Simulation summary

## Rb2ZrF6 in P-3m1, electrons
r²SCAN with spin–orbit coupling results
remark: The electrons are so heavy that they may hop rather than move in bands, which the calculation assumes
Seebeck coefficient at 600 K and a carrier concentration of 1e+18 cm⁻³: -818 uV/K
Seebeck coefficient at 600 K and a carrier concentration of 1e+19 cm⁻³: -620 uV/K
Seebeck coefficient at 600 K and a carrier concentration of 1e+20 cm⁻³: -422 uV/K
Seebeck coefficient at 600 K and a carrier concentration of 1e+21 cm⁻³: -227 uV/K

## CaBiTaO5 in Pbca
HSE06 results
theoretical band gap: 4.4 eV

## LaV2O6(IO3) in Pbcm, Cl on O's site, site 4d at 0.48 1.0 0.25, in equilibrium with the phases into which the crystal would decompose
r²SCAN with HSE06 band edges results
remark: further charges may be stable
E_form at the VBM (q = +1): 0.33 eV

## C12H11NO3S2 in P21
r²SCAN+rVV10 results
E_hull: 282 meV per atom
cohesive energy E_c: 4.88 eV/atom
density ρ: 1.47 g/cc

## ZnTa2O6 in P42/mnm
r²SCAN+rVV10, corrected for spin-orbit coupling results
theoretical band gap: 3.4 eV
observed: ZnTa2O6 (Pbcn): band gap = 4.36 eV

## Cu3WSbTe3 in R3m
r²SCAN results
density ρ: 7.15 g/cc
signed distance to the hull of all other phases (positive above): 52 meV per atom
cohesive energy E_c: 3.66 eV/atom

## cubic K₂PtBr₆ in Fm3̄m, no. 225, negative charge carriers (e⁻)
HSE06 with spin–orbit coupling results
maximum S²σ/τ at 300 K: 8.0 ×10¹⁰ W/(m K² s)
maximum S²σ/τ at 600 K: 21 ×10¹⁰ W/(m K² s)
maximum S²σ/τ at 900 K: 34 ×10¹⁰ W/(m K² s)

## monoclinic K₂NaInI₄ in P2/m, no. 10
TPSSh results
theoretical band gap: 3.5 eV

## tetragonal La₂Zn₇Ge in P4̄m2, no. 115
r²SCAN results
volume: 19 Å3/atom

## tetragonal CdGa₂GeAs₄ in I4̄2m, no. 121
LAK results
electron effective mass m*: 0.06 m_e

## cubic Ti₆PdGaN₂ in Fm3̄m, no. 225
r²SCAN results
unscreened plasma frequency: 2.28 eV
RMS Fermi velocity: 1.82 ×10⁵ m/s
product of electrical resistivity ρ and carrier mean free path λ: 20.3 ×10⁻¹⁶ Ω m²
transport spin polarization: -22 %

## tin gallium indium oxide glass (Sn₀.₃₉Ga₀.₃₇In₀.₂₄O₁.₆₉₅)
r²SCAN+rVV10 results
remark: a learned potential made the glass; this method failed its lab check; its conductivities tend to be low
Allen-Feldman thermal conductivity at 600 K: 0.965 W/(m K)

## W2OF8 in P2/c
r²SCAN+U+rVV10 results
formation enthalpy: -2.6 eV/atom

## InF₃(101̄4) (R3̄c)/BaSnF₆(011̄2) (R3̄)
r²SCAN+rVV10 with HSE06 band edges results
valence-band edge of the film above that of the substrate: 0.478 eV
conduction-band edge of the film above that of the substrate: -0.835 eV

## YBi(PO4)2 in I-4m2
r²SCAN shifted to the HSE06 gap with spin–orbit coupling results
zero-frequency electronic refractive index: 1.88
high-frequency dielectric constant: 3.52
n(589 nm): 1.91
long-wavelength birefringence: 0.085
optical anisotropy Δn (589 nm): 0.087
ν_d: 37

## Cu2MoSe4 in P-42m, interstitial Se, in the growth that favours it most
r²SCAN+rVV10 with HSE06 band edges results
E_form at the VBM (q = +1): 1.10 eV
E_form at the VBM (q = 0): 1.52 eV
E_form at the VBM (q = -1): 3.15 eV